Calculated properties

When Se substituting for P (site 2 of 3) in In3Ga4P3As4 [Cm] (1 in 9) is calculated with hybrid DFT (HSE06) (remark: doubtful), the substitution energy is 0.46 eV.
We ran DFT (r2SCAN) on Al₄Ca₃O₁₀Zn [Pca2₁] and found that its largest longitudinal e is 0.13 C/m², its largest longitudinal d is 0.8 pC/N, its largest shear d is 1.5 pC/N, its size of hydrostatic d is 0.7 pC/N, its largest longitudinal g is 9.0 mV m/N and its largest thickness coupling k2 is 0.1 %.
When Mg₅Pd₆Pt [Immm] is calculated with DFT (r2SCAN), the interband ε2 (0.5 eV) is 61, the interband ε2 (0.75 eV) is 40, the interband ε2 (1 eV) is 36, the interband ε2 (1.25 eV) is 30, the interband ε2 (1.5 eV) is 21 and the interband ε2 (2 eV) is 16.
When Mo₂Ti₂V [R3̄m] is calculated with r²SCAN+rVV10, the bulk modulus is 176 GPa.
We ran r²SCAN with HSE06 band edges on lanthanum at the calcium position in Ca₄GeP₄ [P4₂/nmc] (in the growth regime where the defect forms most readily) (remark: further charges may be stable) and found that its formation energy with Fermi level in mid gap is 0.18 eV.
When Br₆PuRb₃ [P2₁/c] is calculated with r²SCAN+rVV10, the energy above hull is 32 meV/atom, the cohesive energy is 3.50 eV/atom, the density is 4.21 g/cm³ and the formation energy with spin-orbit coupling is -1.973 eV/atom.
When GeNiPr [Pnma] is calculated with DFT (r2SCAN), the field gradient Vzz (Ni) is -2.47 ×10²¹ V/m², the field gradient's asymmetry (Ni) is 0.89, the quadrupole coupling size (Ni) is 9.67 MHz, the highest NQR line (Ni) is 5.44 MHz, the field gradient Vzz (Ge) is 4.47 ×10²¹ V/m² and the field gradient's asymmetry (Ge) is 0.37.
When H₅K₃Mn [I4/mcm] is calculated with DFT (r2SCAN), the isochoric specific heat at 298 K is 0.892 J/(g K).
We ran DFT (r2SCAN) on a (112)-oriented surface of MgPt₆Zr [P4/mmm] and found that its surface energy is 1.92 J/m².
When V2Rh3Si [Cmmm] is calculated with DFT (r2SCAN), the mean Bader charge (V) is 1.10 e, the mean Bader charge (Rh) is -0.96 e and the mean Bader charge (Si) is 0.68 e.
We ran r²SCAN+U+rVV10 on KMnInCl4 [P21/m] and found that its mean Bader charge (K) is 0.86 e, its mean Bader charge (Mn) is 1.37 e, its mean Bader charge (In) is 0.82 e and its mean Bader charge (Cl) is -0.76 e.
We ran DFT (r2SCAN) on Al₆IrNiRu₄ [P4mm] and found that its volume is 13.1 Å³ per atom.